First-principles data

[r2SCAN+rVV10] platinum(IV) sulfide (No. 166), at 600 K: cubic anharmonic force as a percentage of the harmonic force at classical thermal displacements = 18, percentage of the inverse lifetime of heat-carrying phonons due to four-phonon collisions = 13, off-diagonal contribution to lattice thermal conductivity in percent = 0.00
[r²SCAN] Eu₂BN₂Br (No. 166), at 600 K: cubic anharmonic force as a percentage of the harmonic force at classical thermal displacements = 27, percentage of the inverse lifetime of heat-carrying phonons due to four-phonon collisions = 36, off-diagonal contribution to lattice thermal conductivity in percent = 8
[r2SCAN+U] λ-manganese(IV) oxide, at 600 K: cubic anharmonic force as a percentage of the harmonic force at classical thermal displacements = 17, percentage of the inverse lifetime of heat-carrying phonons due to four-phonon collisions = 5, off-diagonal contribution to lattice thermal conductivity in percent = 3
[r²SCAN] CuCrHfS₄ (No. 74), at 300 K: cubic anharmonic force as a percentage of the harmonic force at classical thermal displacements = 19, percentage of the inverse lifetime of heat-carrying phonons due to four-phonon collisions = 8, off-diagonal contribution to lattice thermal conductivity in percent = 3
[r²SCAN] CaScAlSiO₆ (No. 14), at 300 K: cubic anharmonic force as a percentage of the harmonic force at classical thermal displacements = 14, percentage of the inverse lifetime of heat-carrying phonons due to four-phonon collisions = 9, off-diagonal contribution to lattice thermal conductivity in percent = 14
[r²SCAN] MoAl₅ (No. 182), at 600 K: cubic anharmonic force as a percentage of the harmonic force at classical thermal displacements = 19, percentage of the inverse lifetime of heat-carrying phonons due to four-phonon collisions = 10, off-diagonal contribution to lattice thermal conductivity in percent = 9
[r²SCAN] alpha-sodium trioxovanadate(V), at 300 K: cubic anharmonic force as a percentage of the harmonic force at classical thermal displacements = 16
[r2SCAN+U] MnTi(BO₃)₂ (No. 148), at 300 K: cubic anharmonic force as a percentage of the harmonic force at classical thermal displacements = 13, percentage of the inverse lifetime of heat-carrying phonons due to four-phonon collisions = 5, off-diagonal contribution to lattice thermal conductivity in percent = 4
[r²SCAN] celsian (barium aluminum silicate), at 300 K: cubic anharmonic force as a percentage of the harmonic force at classical thermal displacements = 14, percentage of the inverse lifetime of heat-carrying phonons due to four-phonon collisions = 13, off-diagonal contribution to lattice thermal conductivity in percent = 32
[r²SCAN] CdGaPS (No. 160), at 600 K: cubic anharmonic force as a percentage of the harmonic force at classical thermal displacements = 26, percentage of the inverse lifetime of heat-carrying phonons due to four-phonon collisions = 27, off-diagonal contribution to lattice thermal conductivity in percent = 1
[r²SCAN] tetragonal β-bismuth trioxide, at 300 K: cubic anharmonic force as a percentage of the harmonic force at classical thermal displacements = 16, percentage of the inverse lifetime of heat-carrying phonons due to four-phonon collisions = 16, off-diagonal contribution to lattice thermal conductivity in percent = 31
[r²SCAN] La₃MnFeS₇ (No. 173), at 600 K: cubic anharmonic force as a percentage of the harmonic force at classical thermal displacements = 26, percentage of the inverse lifetime of heat-carrying phonons due to four-phonon collisions = 11, off-diagonal contribution to lattice thermal conductivity in percent = 31
[r²SCAN] CuBSe2 (C2/m), at 300 K: cubic anharmonic force as a percentage of the harmonic force at classical thermal displacements = 19, off-diagonal contribution to lattice thermal conductivity in percent = 7
[r²SCAN] zinc-blende beryllium sulphide (No. 216), at 300 K: cubic anharmonic force as a percentage of the harmonic force at classical thermal displacements = 15, percentage of the inverse lifetime of heat-carrying phonons due to four-phonon collisions = 5, off-diagonal contribution to lattice thermal conductivity in percent = 0.00
[r²SCAN] Li₂VO₂(PO₄) (No. 33), at 300 K: cubic anharmonic force as a percentage of the harmonic force at classical thermal displacements = 14, off-diagonal contribution to lattice thermal conductivity in percent = 24
[r²SCAN] Ho₃CuGeS₇ (No. 173), at 300 K: cubic anharmonic force as a percentage of the harmonic force at classical thermal displacements = 17, percentage of the inverse lifetime of heat-carrying phonons due to four-phonon collisions = 7, off-diagonal contribution to lattice thermal conductivity in percent = 10
[r2SCAN+rVV10] half-Heusler NdPdBi, at 300 K: cubic anharmonic force as a percentage of the harmonic force at classical thermal displacements = 16, percentage of the inverse lifetime of heat-carrying phonons due to four-phonon collisions = 9, off-diagonal contribution to lattice thermal conductivity in percent = 1
[r2SCAN+U] SrMnO3 (C2221), at 600 K: cubic anharmonic force as a percentage of the harmonic force at classical thermal displacements = 20, percentage of the inverse lifetime of heat-carrying phonons due to four-phonon collisions = 21, off-diagonal contribution to lattice thermal conductivity in percent = 40
[r2SCAN+U] Mn3CrO8 (P63mc), at 300 K: cubic anharmonic force as a percentage of the harmonic force at classical thermal displacements = 12, percentage of the inverse lifetime of heat-carrying phonons due to four-phonon collisions = 2, off-diagonal contribution to lattice thermal conductivity in percent = 2
[r²SCAN] NaInGe2O6 (C2/c), at 600 K: cubic anharmonic force as a percentage of the harmonic force at classical thermal displacements = 22, percentage of the inverse lifetime of heat-carrying phonons due to four-phonon collisions = 26, off-diagonal contribution to lattice thermal conductivity in percent = 34
[r²SCAN] Sr₂TcO₄ (No. 139), at 600 K: cubic anharmonic force as a percentage of the harmonic force at classical thermal displacements = 21, percentage of the inverse lifetime of heat-carrying phonons due to four-phonon collisions = 22, off-diagonal contribution to lattice thermal conductivity in percent = 15
[r²SCAN] ErAsTe (No. 62), at 600 K: cubic anharmonic force as a percentage of the harmonic force at classical thermal displacements = 22, percentage of the inverse lifetime of heat-carrying phonons due to four-phonon collisions = 9, off-diagonal contribution to lattice thermal conductivity in percent = 7
[r²SCAN] 413 MAX phase AlTi₄N₃, at 600 K: cubic anharmonic force as a percentage of the harmonic force at classical thermal displacements = 18, percentage of the inverse lifetime of heat-carrying phonons due to four-phonon collisions = 10, off-diagonal contribution to lattice thermal conductivity in percent = 3
[r2SCAN+rVV10] SrYAgTe₂Se (No. 63), at 300 K: cubic anharmonic force as a percentage of the harmonic force at classical thermal displacements = 21, percentage of the inverse lifetime of heat-carrying phonons due to four-phonon collisions = 9, off-diagonal contribution to lattice thermal conductivity in percent = 9
[r2SCAN+U] ZnVO3 (Cmcm), at 300 K: cubic anharmonic force as a percentage of the harmonic force at classical thermal displacements = 15, percentage of the inverse lifetime of heat-carrying phonons due to four-phonon collisions = 19, off-diagonal contribution to lattice thermal conductivity in percent = 6
[r²SCAN] dysprosium orthoniobate (No. 15), at 600 K: cubic anharmonic force as a percentage of the harmonic force at classical thermal displacements = 20, percentage of the inverse lifetime of heat-carrying phonons due to four-phonon collisions = 13, off-diagonal contribution to lattice thermal conductivity in percent = 22
[r²SCAN] CuMg₂GaSe₄ (No. 121), at 300 K: cubic anharmonic force as a percentage of the harmonic force at classical thermal displacements = 21, percentage of the inverse lifetime of heat-carrying phonons due to four-phonon collisions = 17, off-diagonal contribution to lattice thermal conductivity in percent = 2
[r²SCAN] RbBS₃ (No. 14), at 600 K: cubic anharmonic force as a percentage of the harmonic force at classical thermal displacements = 23, percentage of the inverse lifetime of heat-carrying phonons due to four-phonon collisions = 23, off-diagonal contribution to lattice thermal conductivity in percent = 34
[r²SCAN] TbSF (No. 129), at 600 K: cubic anharmonic force as a percentage of the harmonic force at classical thermal displacements = 20, percentage of the inverse lifetime of heat-carrying phonons due to four-phonon collisions = 11, off-diagonal contribution to lattice thermal conductivity in percent = 10
[r²SCAN] Ca₂TeO₅ (No. 15), at 600 K: cubic anharmonic force as a percentage of the harmonic force at classical thermal displacements = 19, percentage of the inverse lifetime of heat-carrying phonons due to four-phonon collisions = 12, off-diagonal contribution to lattice thermal conductivity in percent = 27
[r²SCAN] YRhTe (No. 216), at 600 K: cubic anharmonic force as a percentage of the harmonic force at classical thermal displacements = 23, percentage of the inverse lifetime of heat-carrying phonons due to four-phonon collisions = 19, off-diagonal contribution to lattice thermal conductivity in percent = 3
[r²SCAN] trisodium trithioarsenite (No. 198), at 300 K: cubic anharmonic force as a percentage of the harmonic force at classical thermal displacements = 25, percentage of the inverse lifetime of heat-carrying phonons due to four-phonon collisions = 13, off-diagonal contribution to lattice thermal conductivity in percent = 38